DFT results

## AlK₂NaP₂ in Ibam, No. 72
r2SCAN+rVV10 and r2SCAN results
hole Frohlich coupling: 3.35
hole polaron binding: 109 meV
mean longitudinal polar phonon: 32 meV

## CuMg₂Ni in P4/mmm, No. 123
r2SCAN meta-GGA results
reflectance (450 nm): 66 %
reflectance (550 nm): 61 %
reflectance (633 nm): 61 %
reflectance (650 nm): 62 %

## Ca4MgZn in P4/mmm
r2SCAN meta-GGA results
mean Bader basin volume (Ca): 21.2 Å³
mean Bader basin volume (Mg): 62.0 Å³
mean Bader basin volume (Zn): 49.5 Å³

## CuLaOP in R3̄m, No. 166
WC results
density of states within about 0.2 eV of the Fermi level: 0.473 states/eV per atom

## BiO₆RhTe in P3̄1c, No. 163
r2SCAN meta-GGA results
electron density of states mass: 1.9 m_e
effective density of conduction states at 300 K: 6.6e+19 per cm³
distance to the next conduction band: 0.69 eV
hole mass: 2.0 m_e
hole density of states mass: 3.3 m_e
effective density of valence states at 300 K: 1.5e+20 per cm³

## Au₈Ga₂Sn in C2/m, No. 12
r2SCAN meta-GGA results
electrons per atom (filled shells, Sn 5s): 1.7
band centre from the Fermi level (filled shells, Sn 5s): -7.36 eV
electrons per atom (filled shells, Sn 5p): 2.7
band centre from the Fermi level (filled shells, Sn 5p): -3.86 eV

## Cs₂H₂O₄Si in C2/c, No. 15
r2SCAN meta-GGA results
density: 3.99 g/cm³
energy above competing phases: 4 meV/atom
cohesive energy: 4.50 eV/atom

## C₂₀H₈S₂ in P2₁/c, No. 14
r2SCAN+rVV10 results
energy of formation: 0.1 eV per atom

## Al₉Pd₂Sr₃ in Immm, No. 71
r2SCAN meta-GGA results
states at the Fermi level per eV per atom of its element (Sr 4d): 0.46
states at the Fermi level per eV per atom of its element (Pd 4d): 0.18
states at the Fermi level per eV per atom of its element (Al 3p): 0.33

## Mo3VS4Te4 in Imm2, neutral Te vacancy (next to 1 Mo and 2 V), 24-atom cell
DFT-LDA results
remark: doubtful: the smearing may have much effect on the result
net spin moment of the cell: 0.001 μB
largest spin moment on one atom: 0.001 μB

## CoFe₄Rh₃ in P4/mmm, No. 123
r2SCAN meta-GGA results
reflectance (450 nm): 58 %
reflectance (550 nm): 53 %
reflectance (633 nm): 53 %
reflectance (650 nm): 54 %

## Br₈CsCu₂Tc in C2/m, No. 12
r2SCAN+U+rVV10 results
electrons per atom (filled shells, Cs 5p): 6.0
band centre from the valence band top (filled shells, Cs 5p): -7.37 eV
electrons per atom (filled shells, Cu 3d): 9.8
band centre from the valence band top (filled shells, Cu 3d): -1.67 eV
electrons per atom (filled shells, Tc 4d): 5.4
band centre from the valence band top (filled shells, Tc 4d): -3.02 eV